DFT results

- rhombohedral GeMn4S8 (space group #166): DFT-r2SCAN density of states at the Fermi energy 0.39 per eV per atom
- tetragonal Ag3AuIn4Sr2 (space group #115): DFT-r2SCAN density of states at the Fermi energy 0.44 per eV per atom
- tetragonal NiPtRh2 (space group #123): DFT-r2SCAN density of states at the Fermi energy 1.03 per eV per atom
- tetragonal GaGe3La2Zn4 (space group #115): DFT-r2SCAN density of states at the Fermi energy 0.18 per eV per atom
- LaRh2Ge2 (space group I4/mmm): DFT-r2SCAN density of states at the Fermi energy 0.48 per eV per atom
- triclinic BaGa3Ir (space group #2): DFT-r2SCAN density of states at the Fermi energy 0.21 per eV per atom
- MnRh12Pt3 (space group P4/mmm): DFT-r2SCAN density of states at the Fermi energy 1.32 per eV per atom
- tetragonal ordered SrAu2Ga1.5Al0.5 (space group #115): DFT-r2SCAN density of states at the Fermi energy 0.41 per eV per atom
- monoclinic Ag2Pd8Rh (space group #12): DFT-r2SCAN density of states at the Fermi energy 1.00 per eV per atom
- tetragonal FeGeNi2 (space group #123): DFT-r2SCAN density of states at the Fermi energy 0.34 per eV per atom
- rhombohedral Au2InSb (space group #166): DFT-r2SCAN density of states at the Fermi energy 0.44 per eV per atom
- monoclinic Ca6In3Pd (space group #11): DFT-r2SCAN density of states at the Fermi energy 0.46 per eV per atom
- tetragonal InIrRhTi (space group #119): DFT-r2SCAN density of states at the Fermi energy 0.28 per eV per atom
- hexagonal Pd2SbTe2 (space group #194): r2SCAN+rVV10 density of states at the Fermi energy 0.42 per eV per atom
- hexagonal AuHoIn (space group #189): DFT-r2SCAN density of states at the Fermi energy 0.32 per eV per atom
- orthorhombic DyGaPd (space group #62): DFT-r2SCAN density of states at the Fermi energy 0.54 per eV per atom